tetragonal CaRh₂GaGe (I4mm)
functional: PET-OMat-S (machine-learned potential)
unit cell volume (10 atoms): 185.1 Å³

monoclinic bismuth sodium titanate (C2/m)
functional: AM05
unit cell volume (20 atoms): 308.0 Å³

orthorhombic antimony triselenide (Pnma)
functional: PBE+D3(BJ)
unit cell volume: 525.5 Å³
number of formula units Z: 4
volume per atom: 26.27 Å³

Ca3NdCu2Al2O10 (P21)
functional: DFT-r2SCAN
unit cell volume: 434.2 Å³
number of atoms in the cell: 36

tetragonal Fe₅GaSi₂ (I4/mmm)
functional: DFT-PBEsol
unit cell volume (16 atoms): 169.7 Å³
volume per atom: 10.60 Å³

Rb24La7ReO24 (Pm)
functional: r2SCANh
unit cell volume (56 atoms): 1393 Å³

rhombohedral BaMg₂V₂O₈ (R3̄)
functional: DFT-r2SCAN
unit cell volume (hexagonal axes): 499.2 Å³
number of atoms in the cell: 39

B1 titanium monoxide
functional: DFT-r2SCAN
unit cell volume: 77.73 Å³
number of formula units Z: 4

trigonal CdHgZn₂S₄ (P3m1)
functional: PET-MAD-S 1.6 (machine-learned potential)
unit cell volume (8 atoms): 180.3 Å³

RhCu7 (Fm-3m)
functional: DFT-r2SCAN
unit cell volume: 378.2 Å³
number of formula units Z: 4
volume per atom: 11.82 Å³

orthorhombic HfZr₂Ru₃Fe₃Si₃ (Imm2)
functional: HISS
unit cell volume (Z = 2): 326.8 Å³

antifluorite lithium selenide (Fm3̄m)
functional: PW91
unit cell volume (Z = 4): 217.7 Å³
volume per atom: 18.14 Å³

NaYS2 (R-3m)
functional: r2SCAN+rVV10
unit cell volume (hexagonal axes): 267.8 Å³
number of atoms in the cell: 12

monoclinic La₆Bi₃PSe₂ (C2/m)
functional: r2SCAN+SOC
unit cell volume (24 atoms): 776.2 Å³

orthorhombic CuCrTiTe₄ (Ima2)
functional: MACE-MPA-0 (machine-learned potential)
remark: doubtful
unit cell volume: 732.2 Å³
number of formula units Z: 4

tetragonal Be₂TeS (I4̄2d)
functional: DFT-r2SCAN
unit cell volume: 291.0 Å³
number of formula units Z: 4
volume per atom: 18.19 Å³

orthorhombic germanium disulfide (Ibam)
functional: r2SCAN+D3(BJ)
unit cell volume (Z = 4): 308.0 Å³

WTaS2Se2 (P-6m2)
functional: PBE+D3(BJ)
unit cell volume: 115.9 Å³
number of formula units Z: 1

monoclinic Nb₂W₂Mo (C2/m)
functional: DFT (LDA)
unit cell volume: 158.5 Å³
number of formula units Z: 2

wurtzite GaSb (P63mc)
functional: DFT-PBEsol
unit cell volume (4 atoms): 114.1 Å³

ScGeIO6 (P312)
functional: MS1
unit cell volume: 119.5 Å³
number of formula units Z: 1

YPt3Si (I4mm)
functional: DFT-r2SCAN
unit cell volume: 175.9 Å³
number of formula units Z: 2

tetragonal InGaSe₂ (P4₂/m)
functional: PET-OMat-S (machine-learned potential)
unit cell volume (8 atoms): 313.2 Å³

trigonal InGa₃S₄ (P3m1)
functional: PET-MAD-S 1.6+D3(BJ) (machine-learned potential)
unit cell volume (8 atoms): 180.6 Å³

Tl2MgSiS4 (I-42m)
functional: AM05
unit cell volume (Z = 2): 379.1 Å³
volume per atom: 23.69 Å³

tetragonal MgScRh (I4mm)
functional: DFT (LDA)
unit cell volume (Z = 2): 105.0 Å³

TaSi3C4 (R3m)
functional: GFN1-xTB (tight binding)
unit cell volume (hexagonal axes): 285.6 Å³
number of formula units Z: 3
volume per atom: 11.90 Å³

cubic Y₃In₅O₁₂ (Ia3̄d)
functional: DFT-HSE06
unit cell volume: 2189 Å³
number of atoms in the cell: 160
volume per atom: 13.68 Å³

monoclinic WMo₃O₁₂ (Pm)
functional: rVV10
unit cell volume: 206.3 Å³
number of formula units Z: 1
volume per atom: 12.89 Å³

monoclinic bismuth(III) selenide (P2₁/m)
functional: HSE06+D3
unit cell volume (Z = 2): 272.0 Å³
volume per atom: 27.20 Å³

monoclinic CeTi₂O₆ (C2/c)
functional: DFT-r2SCAN
unit cell volume: 423.4 Å³
number of formula units Z: 4

tetragonal TaNb₂Si₂ (P4/mbm)
functional: DFT-HSE06
unit cell volume (10 atoms): 156.3 Å³